crystal  space group  method  remark  result
Cs2Ni3Se4  Ibam  r²SCAN  -  unit cell volume (36 atoms) 937.8 Å³
SrLa7Cr4Ru4O24  No. 1  r²SCAN  -  cell volume (40 atoms) 484.8 Å³; volume per atom 12.12 Å³
Mg3Ti2O7  No. 36  r²SCAN  -  volume of the conventional unit cell 483.4 Å³; number of atoms in the cell 48
Ba2RuSnO6  P4/mmm  PET-OMat-S (machine-learned potential)  -  volume of the unit cell (10 atoms) 140.5 Å³
CoNiGe2  Pmc21  PET-OMat-S (machine-learned potential)  -  cell volume V (Z = 2) 107.5 Å³
In  Pm-3m  LDA  -  unit cell volume (1 atom) 25.90 Å³
Ta3WO6  No. 146  r²SCAN+D3(BJ)-ATM  -  volume of the unit cell (hexagonal axes) 335.8 Å³; number of atoms in the cell 30; volume per atom 11.19 Å³
silver bifluoride  No. 123  r²SCAN+D4  -  cell volume (Z = 1) 46.56 Å³
Rb2ZnSiTe4  I-42m  r²SCAN+rVV10  -  volume of the unit cell 529.8 Å³; number of atoms in the cell 16; volume per atom 33.11 Å³
ScAuAg  No. 107  HSE12s  -  unit cell volume (Z = 2) 111.6 Å³; volume per atom 18.61 Å³
Na2LiScF6  No. 225  r²SCAN  -  volume of the unit cell (Z = 4) 496.5 Å³
YPtAu2  Cmcm  r²SCAN  -  volume of the unit cell (16 atoms) 320.2 Å³; volume per atom 20.01 Å³
PuNi3  No. 221  HSE06  -  cell volume V 56.20 Å³; number of formula units Z 1
LiSe2O2Cl  No. 44  PBEsol+D3  -  conventional cell volume (12 atoms) 248.5 Å³
NaMn2CrO6  C2/c  r²SCAN+U  -  conventional cell volume 488.0 Å³; number of atoms in the cell 40
Y3GaO6  No. 36  PET-MAD-S 1.6 (machine-learned potential)  -  cell volume V 531.0 Å³; number of formula units Z 4
ordered Hf0.75Zr0.25O2  No. 38  PBEsol  -  cell volume (24 atoms) 263.7 Å³; volume per atom 10.99 Å³
hexagonal Mn3Sn  No. 194  r²SCAN  -  volume of the unit cell (Z = 2) 132.0 Å³
PdNi3Si4  No. 6  PET-OMat-S (machine-learned potential)  -  volume of the unit cell 102.9 Å³; number of formula units Z 1
LiGe2N3  No. 36  r²SCAN  -  unit-cell volume 265.4 Å³; number of atoms in the cell 24
InBNAs  No. 156  rev-vdW-DF2  doubtful: the cell's symmetry or starting geometry may have kept it from a lower structure  unit-cell volume (12 atoms) 169.0 Å³; volume per atom 14.08 Å³
BaIrGeO6  P312  r²SCAN  not the ground state  cell volume V 131.3 Å³; number of atoms in the cell 9
CsSb4O6I  No. 191  optB86b-vdW  -  unit-cell volume (12 atoms) 282.4 Å³
ordered Hf0.5Ti0.5N  No. 59  r²SCAN  -  conventional cell volume 84.98 Å³; number of atoms in the cell 8
CaAuNiP2  I-4m2  MACE-MPA-0 (machine-learned potential)  -  volume of the conventional unit cell 168.2 Å³; number of formula units Z 2
MgNiTh2N4  Pmm2  PBEsol  -  unit-cell volume (8 atoms) 117.0 Å³; volume per atom 14.63 Å³
SnSSe  P63mc  PET-MAD-S 1.6+D3(BJ) (machine-learned potential)  -  unit cell volume 146.5 Å³; number of formula units Z 2
ordered Pb2CdSe2Te0.5S0.5  No. 38  MACE-MPA-0 (machine-learned potential)  -  unit cell volume (24 atoms) 691.8 Å³
CsTl2I3  P-3m1  TM  -  volume of the conventional unit cell (Z = 1) 278.6 Å³
CdCuO2  No. 160  MACE-MPA-0 (machine-learned potential)  -  unit cell volume (hexagonal axes) 170.8 Å³; number of formula units Z 3
Ba3S2Se  P-3m1  PET-MAD-S 1.6 (machine-learned potential)  -  volume of the unit cell (6 atoms) 205.1 Å³
trinickel tetrasulfide  No. 227  revTPSS  -  unit-cell volume 823.2 Å³; number of formula units Z 8